Crystal & Space group & Theory & Result \\
\hline
Pd2In3 & P-3m1 & HISS & cell volume 98.91 Å³; number of atoms in the cell 5 \\
BaPdF6 & Fm-3m & SevenNet-0 (machine-learned potential) & unit cell volume (Z = 4) 743.4 Å³ \\